HSE06 gives Sr4ZrO6 (R-3c) a HSE06 lattice thermal conductivity in the a direction at 300 K from the phonon BTE of 2.04 W/(m K), a κL along b at 300 K (BTE, HSE06) of 2.04 W/(m K), a c-axis κl at T = 300 K obtained by solving the BTE at the HSE06 level of 3.61 W/(m K), a κ-weighted median phonon MFP (HSE06, BTE, 300 K) of 9.7 nm, a HSE06-BTE average κ_lat at 300 K with no isotope scattering of 2.57 W/(m K) and a 4-phonon scattering normalised by total scattering for heat-transporting modes at 300 K (phonon Boltzmann equation, HSE06 hybrid DFT) of 11.2 %.